Simulation summary

Compound, Symmetry, Functional, Remark, Result
Y2NpPuO8, "Pmmm, No. 47", r2SCAN shifted to the HSE06 gap, -, calculated blueshift of the absorption onset from the bandgap 0.27 eV; direct optical absorption onset E_onset at 10 μm⁻¹ 1.92 eV; photovoltaic efficiency limit of a 0.5 μm film from direct optical transitions 20.6 %
Bi3Mn2O7, P21, r2SCAN+U shifted to the HSE06 gap, -, calculated blueshift of the absorption onset from the bandgap 0.31 eV; direct optical absorption onset E_onset at 10 μm⁻¹ 2.88 eV; optical absorption coefficient for vertical transitions at a wavelength of 589 nm 0.00 per μm; photovoltaic efficiency limit of a 0.5 μm film from direct optical transitions 7.2 %
Tl3Tm2YS6, "C2/m, No. 12", r2SCAN+rVV10 shifted to the HSE06 gap, 4f levels left out, calculated blueshift of the absorption onset from the bandgap 1.39 eV; direct optical absorption onset E_onset at 10 μm⁻¹ 3.69 eV; optical absorption coefficient for vertical transitions at a wavelength of 589 nm 0.00 per μm; photovoltaic efficiency limit of a 0.5 μm film from direct optical transitions 1.2 %
CaLaMnSnO6, "P1, No. 1", r2SCAN+U shifted to the HSE06 gap, -, calculated blueshift of the absorption onset from the bandgap 0.43 eV; direct optical absorption onset E_onset at 10 μm⁻¹ 3.00 eV; optical absorption coefficient for vertical transitions at a wavelength of 589 nm 0.00 per μm; photovoltaic efficiency limit of a 0.5 μm film from direct optical transitions 5.4 %